Simulation summary

Within HSE06, NiAl (#191) (remark: without LO-TO splitting) is found to have a highest zone-center phonon of 387 cm⁻¹.
Within r2SCAN, Cu4Zn2Ga3 (C2/m) is found to have a volume of 14.3 Å³ per atom.
Within HSE06, CsKCd₂BiSb (#156) is found to have a theoretical band gap with spin-orbit coupling of 0.34 eV.
Within r2SCAN, Sc₃AgZn₈ (#156) is found to have a bulk modulus of 94 GPa.
Within r2SCAN, Sr₂ZnSi (#38) is found to have a formation energy of -0.38 eV per atom.
Within r2SCAN+rVV10 with HSE06 band edges, F at the S position (F_S) in BPS₄ (#23) is found to have an emission width at 300 K (hole capture at charge -1) of 0.43 eV.
Within r2SCAN+rVV10, Rb₂Y₂HfS₆ (#12) is found to have an electron density of states mass of 0.93 m_e, an effective density of conduction states at 300 K of 2.3e+19 per cm³, a distance to the next conduction band of 0.35 eV, a hole mass of 0.87 m_e, a hole density of states mass of 1.9 m_e and an effective density of valence states at 300 K of 6.5e+19 per cm³.
Within HSE06, Ba₂CaCu₂ZnO₆ (#123) is found to have a sizes of the largest moments within atomic spheres (Cu) of 0.65 μB.
Y₆SnS₅ (#12) was studied in r2SCAN (remark: metallic, and in good metals electrons carry most of the heat), where its bulk over shear modulus equals 1.68, its longitudinal sound speed equals 5.61 km/s, its transverse sound speed equals 3.23 km/s, its mean sound speed equals 3.59 km/s, its Debye temperature equals 377 K and its minimum lattice thermal conductivity equals 0.84 W/(m K).
Al₆P₅As (#115) was studied in GFN1-xTB (tight binding), where its bulk modulus equals 69 GPa.
a (110)-oriented BaGa₂O₃S surface (#44) (S-terminated, with GaO beneath, from the bulk band edges) was studied in HSE06, where its surface ionization energy equals 7.46 eV.
SrCu (P63/mmc) was studied in r2SCAN+rVV10, where its bulk modulus equals 26 GPa.
Within r2SCAN, Sc4O5 (I4/m) is found to have an interband ε2 (0.5 eV) of 6.3, an interband ε2 (0.75 eV) of 1.6, an interband ε2 (1 eV) of 8.2, an interband ε2 (1.25 eV) of 9.7, an interband ε2 (1.5 eV) of 4.1 and an interband ε2 (2 eV) of 1.7.
Ba₃ZnSb₂O₉ (#194) was studied in r2SCAN, where its nearest neighbours (Sb–O) equals 1.93 Å, its nearest neighbours (Zn–O) equals 2.11 Å and its nearest neighbours (Ba–O) equals 2.93 Å.
Mg3Ir2In3 (P-62m) was studied in r2SCAN (remark: metallic, and in good metals electrons carry most of the heat), where its bulk over shear modulus equals 2.54, its longitudinal sound speed equals 3.89 km/s, its transverse sound speed equals 1.97 km/s, its mean sound speed equals 2.21 km/s, its Debye temperature equals 247 K and its minimum lattice thermal conductivity equals 0.62 W/(m K).
Within r2SCAN+rVV10, RbCaSbS₄ (#11) is found to have a formation energy of -1.17 eV per atom.